{"formula": "orthorhombic SrCr₁₀O₁₅", "sg": "No. 64", "xc": "r2SCAN+U", "gap slope with pressure [meV/GPa]": -4.9, "calculated gap slope with log volume [eV]": 0.85, "calculated least direct gap slope with log volume [eV]": 0.85, "log moment slope with log volume": 0.27, "hydrostatic bulk modulus [GPa]": 173}
{"formula": "tetragonal Cs₂ReBr₂Cl₄", "sg": "No. 139", "xc": "r2SCAN+rVV10", "quadrupole coupling size (Re) [MHz]": 305, "highest NQR line (Re) [MHz]": 91.6, "field gradient Vzz (Br) [×10²¹ V/m²]": 32.4, "field gradient's asymmetry (Br)": 0.00, "quadrupole coupling size (Br) [MHz]": 242, "highest NQR line (Br) [MHz]": 121}